DFT results

formula, symmetry, system, theory, remark, result
Cs2CuF4, I4/mmm, -, r²SCAN, -, formation energy -2.5 eV per atom
Cs2PaPu2Se6, "C2/m, No. 12", -, r²SCAN+rVV10 shifted to the HSE06 gap, -, refractive index at long wavelengths 2.15; electronic permittivity 4.62; refractive index at 589 nm 2.35; birefringence at long wavelengths 0.228; birefringence at 589 nm 0.546; onset of direct absorption at 1 per μm 2.22 eV
BiOSe, "I4/mmm, No. 139", -, GW (G₀W₀@r²SCAN), -, calculated least direct gap 1.28 eV; quasiparticle weight at valence top 0.76; quasiparticle weight at conduction bottom 0.80; calculated band gap with spin-orbit coupling 0.93 eV; calculated least direct gap with spin-orbit coupling 1.05 eV
BaGa2Si2O8, "C2/c, No. 15", barium-site potassium (K_Ba), DD-RSH-CAM, further charges may be stable, transition level above valence band (0/-1) 2.40 eV; transition level below conduction band (0/-1) 6.20 eV